Simulation summary

Crystal, Symmetry, Functional, Result
pyrochlore Y₂Ti₂O₇, "Fd3̄m, no. 227", r²SCAN+D3, volume of the unit cell 1020 Å³; number of formula units Z 8
LaScO₂S, "P4mm, no. 99", r²SCAN, conventional cell volume 91.90 Å³; number of formula units Z 1
Sc6Rh2Ag, Immm, r²SCAN, volume of the conventional unit cell (36 atoms) 744.5 Å³
C28H24N2O4S4, P-1, r²SCAN+D3(BJ), unit-cell volume (Z = 1) 623.7 Å³
Ba₂LaFeO₆, "Fm3̄m, no. 225", r²SCAN+U, unit cell volume (40 atoms) 593.6 Å³
WGe2SiO8, Cmm2, PET-MAD-S 1.6 (machine-learned potential), cell volume 228.9 Å³; number of formula units Z 2; volume per atom 9.537 Å³
Y₃Zr, "Pm3̄m, no. 221", rev-vdW-DF2, conventional cell volume (Z = 1) 115.1 Å³; volume per atom 28.77 Å³
BaSr4O5, P-3m1, r²SCAN, cell volume V (20 atoms) 356.0 Å³
Cr2FeCo9, P4/mmm, r²SCAN, unit cell volume (Z = 1) 133.1 Å³
KTeO2F, Cm, r²SCAN, unit cell volume (10 atoms) 191.3 Å³; volume per atom 19.13 Å³
NiSbSe, P213, r²SCAN, unit-cell volume (12 atoms) 227.2 Å³
CsLiSO, "P3m1, no. 156", r²SCAN, unit cell volume (Z = 2) 205.6 Å³
MgZr₃C, "Pm3̄m, no. 221", SCAN, unit cell volume 96.57 Å³; number of formula units Z 1
Re3Mn3Sn2, Pm, LDA, cell volume (8 atoms) 113.4 Å³
Zr₃C, "P6₃22, no. 182", MACE-MPA-0 (machine-learned potential), volume of the unit cell (Z = 2) 150.7 Å³; volume per atom 18.84 Å³
ordered CuIn₀.₅Ga₀.₅S₂, "I4̄, no. 82", LDA, cell volume V (16 atoms) 304.8 Å³; volume per atom 19.05 Å³